Calculated properties

formula & symmetry & case & theory & result \\
\hline
Mg$_2$ZnCdS$_4$ & I-4 & - & r2SCAN & minimum optical phonon frequency ω$_{min}$ at the Γ point (imaginary modes negative) 81.95 1/cm; direction-averaged optical dielectric constant 4.515; directionally averaged long-wavelength refractive index 2.125; double refraction (n$_e$ − n$_o$) 0.010 \\
CsSnCl$_3$ & I4/mcm & - & r2SCAN & minimum optical phonon frequency ω$_{min}$ at the Γ point (imaginary modes negative) -91.50 1/cm \\
Zr$_2$MoAu & Fm-3m & +1% equibiaxial strain in (001) & HISS & minimum optical phonon frequency ω$_{min}$ at the Γ point (imaginary modes negative) 128.6 1/cm \\
BeZn$_3$Te$_4$ & P-43m & +0.75% equibiaxial strain in (111) & PBEsol & minimum optical phonon frequency ω$_{min}$ at the Γ point (imaginary modes negative) 60.33 1/cm; direction-averaged optical dielectric constant 8.623; directionally averaged long-wavelength refractive index 2.937; double refraction (n$_e$ − n$_o$) -0.015 \\
TaAu & P4/nmm & +2.4% [100] uniaxial strain & HSE06 & minimum optical phonon frequency ω$_{min}$ at the Γ point (imaginary modes negative) 39.48 1/cm \\
CdSc$_2$SiN$_4$ & I-42m & at 10 GPa & PET-MAD-S 1.6 (machine-learned potential) & minimum optical phonon frequency ω$_{min}$ at the Γ point (imaginary modes negative) 144.9 1/cm \\
Pb$_3$Zn$_2$S$_2$Se$_3$ & R3m & - & r2SCAN & minimum optical phonon frequency ω$_{min}$ at the Γ point (imaginary modes negative) -31.43 1/cm \\
Sc$_3$Co$_2$Ga & P4/mmm & - & PBEsol & minimum optical phonon frequency ω$_{min}$ at the Γ point (imaginary modes negative) 98.21 1/cm \\
hexagonal WSi$_2$ & P6$_4$22 & - & SevenNet-0 (machine-learned potential) & minimum optical phonon frequency ω$_{min}$ at the Γ point (imaginary modes negative) 72.28 1/cm \\
Ca$_3$PbO$_5$ & P-43m & - & r2SCAN & minimum optical phonon frequency ω$_{min}$ at the Γ point (imaginary modes negative) -60.73 1/cm; double refraction (n$_e$ − n$_o$) 0.000 \\
W$_2$CoCu & Pmm2 & - & PBEsol & minimum optical phonon frequency ω$_{min}$ at the Γ point (imaginary modes negative) 52.12 1/cm \\
Rb2ZrClI3Br2 & Cm & +3% uniaxial strain along [001], other dimensions held & PBEsol & minimum optical phonon frequency ω$_{min}$ at the Γ point (imaginary modes negative) 15.98 1/cm; direction-averaged optical dielectric constant 3.828; directionally averaged long-wavelength refractive index 1.957 \\